Simulation summary

iron zirconium fluoride FeZrF6 (P-1, triclinic) by r2SCAN+U shifted to the HSE06 gap → refractive index at long wavelengths 1.49, electronic permittivity 2.22, refractive index at 589 nm 1.50, birefringence at long wavelengths 0.020, birefringence at 589 nm 0.024, Abbe number 49